Sr₂NiSi₂ (C2/m); r2SCAN; mean Bader basin volume (Sr) 20.6 Å³; mean Bader basin volume (Ni) 19.5 Å³; mean Bader basin volume (Si) 28.0 Å³
HfFeIr (Imma); r2SCAN+SOC; orbital moments (spins along c, Fe) 0.098 μB; orbital moments (spins along a, Fe) 0.127 μB
CuAl3Se5 (P1); r2SCAN; powder d 10.8 pm/V; largest d with pump and harmonic polarised alike 18.6 pm/V; Miller ratio 0.081 pm/V
LaGdO3 (Pnma), 155Gd Mössbauer spectrum; r2SCAN; isomer shift against a source in SmPd3 (Gd) 0.45 mm/s; quadrupole coupling (Gd) 4.00 mm/s; field gradient Vzz (Gd) 9.09 ×10²¹ V/m²; field gradient's asymmetry (Gd) 0.63
SrMg₃Ag (P2₁/m); r2SCAN; field gradient Vzz (Sr) -2.33 ×10²¹ V/m²; field gradient's asymmetry (Sr) 0.13; quadrupole coupling size (Sr) 17.2 MHz; highest NQR line (Sr) 2.86 MHz; field gradient Vzz (Ag) 7.47 ×10²¹ V/m²; field gradient's asymmetry (Ag) 0.78
BaZnSe2 (Pnma); r2SCAN+rVV10; bulk over shear modulus 2.27; longitudinal sound speed 3.57 km/s; transverse sound speed 1.88 km/s; mean sound speed 2.10 km/s; Debye temperature 204 K; minimum lattice thermal conductivity 0.43 W/(m K)
HfZrCu₄Al₂ (P6̄m2); r2SCAN; bulk modulus 143 GPa
Tl2ReBr2Cl4 (I4/mmm); r2SCAN+rVV10; sizes of spin moments (with spin-orbit coupling, Re) 1.75 μB
Bi₃InSe₃Te₃ (R3m); GFN1-xTB (tight binding); lowest optical phonon at the zone centre (negative if imaginary) 10.89 cm⁻¹
zinc-blende CdTe (F-43m), Na on Cd's site next to P on Te's site; HSE06 (remark: the host may rearrange around Na_Cd–P_Te(+2)); net spin moment (charge +2) 0 μB
Sr₃In₁₁ (Immm); r2SCAN; rms displacement at 298 K (Sr, a) 0.126 Å; rms displacement at 298 K (Sr, b) 0.138 Å; rms displacement at 298 K (Sr, c) 0.123 Å; rms displacement at 298 K (In, a) 0.138 Å; rms displacement at 298 K (In, b) 0.144 Å; rms displacement at 298 K (In, c) 0.140 Å
KNa₂PuCl₆ (R3); r2SCAN+U; magnetisation 0.20 T
Ba2CaSnS4 (P2/m); r2SCAN+rVV10; gap slope with pressure -110 meV/GPa; theoretical gap slope with log volume 5.86 eV; theoretical least direct gap slope with log volume 1.99 eV; hydrostatic bulk modulus 53.0 GPa
VMoRh (P4/nmm); r2SCAN; states at the Fermi level per eV per atom of its element (V 3d) 0.59; states at the Fermi level per eV per atom of its element (Mo 4d) 0.28; states at the Fermi level per eV per atom of its element (Rh 4d) 0.51
SrAg2Zn2 (I4/mmm); r2SCAN; elastic constant (C11) 87.0 GPa; elastic constant (C12) 33.6 GPa; elastic constant (C13) 53.8 GPa; elastic constant (C33) 64.5 GPa; elastic constant (C44) 21.2 GPa; elastic constant (C66) 6.6 GPa
Mg₄Sb₂O₉ (P3̄c1), fluorine replacing oxygen (F_O), 12g site at (0.03, 0.35, 0.91), under growth conditions most favorable to the defect; r2SCAN with HSE06 band edges; formation energy with Fermi level at valence band top (charge +1) -2.13 eV; formation energy with Fermi level at valence band top (charge 0) 1.71 eV; formation energy with Fermi level at valence band top (charge -1) 5.57 eV